First-principles data

Ir1 Pd4 Zn5 in P4/mmm, No. 123 by r2SCAN → Fermi-level density of states g(E_F) in the presence of SOC 0.27 per eV per atom
Bi2 Po3 in R-3m, No. 166 by r2SCAN+rVV10 → Fermi-level density of states g(E_F) in the presence of SOC 0.08 per eV per atom
scandium monotelluride in P6_3/mmc, No. 194 by r2SCAN → Fermi-level density of states g(E_F) in the presence of SOC 0.58 per eV per atom
Sc6RhSb2 in P-62m by r2SCAN → Fermi-level density of states g(E_F) in the presence of SOC 0.57 per eV per atom